tetragonal Fr2HgF2Cl2 [I4/mmm, tetragonal] by PET-MAD-S 1.6 (machine-learned potential) => formation energy -2.08 eV per atom
orthorhombic Ca3MgO4 [Cmmm, orthorhombic], H_i, growth conditions most conducive to defect formation by r2SCAN with HSE06 band edges => formation energy with Fermi level in mid gap 1.34 eV
monoclinic Li2CaI4(110) slab [C2/m, monoclinic], 13.0 Å slab by DFT-PBEsol => surface ionization energy 6.51 eV
tetragonal MnPd9Te2 [P4/mmm, tetragonal] by DFT-r2SCAN => states at the Fermi level 0.67 per eV per atom